DFT results

r2SCAN meta-GGA predicts that LaNi₃Cu₂ (space group P6/mmm, no. 191) has a volume of the unit cell of 86.70 Å³, a number of formula units Z of 1 and a volume per atom of 14.45 Å³.
DFT (PBEsol) predicts that BeCdHg₂Te₄ (space group I-4, no. 82) has a volume of the unit cell (16 atoms) of 492.4 Å³ and a volume per atom of 30.78 Å³.
DFT-LDA gives MoVP₂F₂ (space group P-6m2, no. 187) (remark: doubtful) a volume of the unit cell (6 atoms) of 79.37 Å³ and a volume per atom of 13.23 Å³.
r2SCAN meta-GGA predicts that Sc₁₂Co₆Te (space group Im-3, no. 204) has a volume of the unit cell of 729.6 Å³ and a number of atoms in the cell of 38.
r2SCAN meta-GGA gives Bi₂TaNbO₈ (space group P2, no. 3) a volume of the unit cell of 159.3 Å³ and a number of formula units Z of 1.
DFT (PBEsol) gives ordered InAs₀.₇₅Sb₀.₂₅ (space group Cm, no. 8) a volume of the unit cell (16 atoms) of 476.6 Å³.
DFT (PBEsol) predicts that CaBiF₆ (space group P-3, no. 147) has a volume of the unit cell (24 atoms) of 519.7 Å³ and a volume per atom of 21.65 Å³.
r2SCAN meta-GGA predicts that Y4Sc (space group I4/mmm) has a volume of the unit cell of 316.5 Å³ and a number of atoms in the cell of 10.
r2SCAN meta-GGA predicts that Mg₄Co (space group I4/m, no. 87) has a volume of the unit cell of 183.6 Å³ and a number of formula units Z of 2.
PET-OMAD-S+D3(BJ) (machine-learned potential) gives Cd₂Ta₂O₇ (cadmium pyrotantalate) (space group Fd-3m, no. 227) a volume of the unit cell of 1100 Å³, a number of formula units Z of 8 and a volume per atom of 12.50 Å³.
rVV10 predicts that SnPtS₃Se (space group Cm, no. 8) has a volume of the unit cell of 272.0 Å³ and a number of formula units Z of 2.
r2SCAN meta-GGA gives Ba₂Cu₂O₃ (space group C2/m, no. 12) a volume of the unit cell of 295.5 Å³ and a number of atoms in the cell of 14.
DFT-LDA predicts that MgSnN₂ (magnesium tin nitride) (space group I-42d, no. 122) has a volume of the unit cell of 215.7 Å³, a number of formula units Z of 4 and a volume per atom of 13.48 Å³.
PET-MAD-S 1.6 (machine-learned potential) predicts that Sc2GaAlN4 (space group I4/mmm) has a volume of the unit cell (32 atoms) of 325.9 Å³.
LAK predicts that InGaAlAs₃ (space group P3m1, no. 156) has a volume of the unit cell of 154.6 Å³ and a number of atoms in the cell of 6.
DFT (PBEsol) gives HfVS₄ (space group P-4m2, no. 115) a volume of the unit cell of 108.0 Å³ and a number of formula units Z of 1.
MACE-MPA-0 (machine-learned potential) predicts that hcp elemental iron (remark: not the ground state) has a volume of the unit cell (2 atoms) of 20.12 Å³.
vdW-DF2 predicts that NiPtAl2 (space group P4/mmm) has a volume of the unit cell (Z = 1) of 57.42 Å³.
r2SCAN meta-GGA gives CuGa₂Te₄ (space group I-42m, no. 121) a volume of the unit cell (14 atoms) of 412.2 Å³ and a volume per atom of 29.44 Å³.
r2SCAN+rVV10 predicts that La₃InGa₂N₆ (space group Cc, no. 9) has a volume of the unit cell of 721.0 Å³ and a number of atoms in the cell of 48.
PET-OMat-S (machine-learned potential) predicts that Cu₂GeSeTe₂ (space group Cmc2₁, no. 36) has a volume of the unit cell of 618.7 Å³ and a number of formula units Z of 4.
PET-OMat-S (machine-learned potential) predicts that MnAg5 (space group Amm2) (remark: not the ground state) has a volume of the unit cell (Z = 2) of 209.5 Å³.
rSCAN predicts that Rb₂SeBr₄ (space group I4/mmm, no. 139) has a volume of the unit cell of 537.3 Å³, a number of atoms in the cell of 14 and a volume per atom of 38.38 Å³.
r2SCAN+rVV10 predicts that SmAgS₂ (space group R-3m, no. 166) has a volume of the unit cell (hexagonal axes) of 262.1 Å³, a number of formula units Z of 3 and a volume per atom of 21.84 Å³.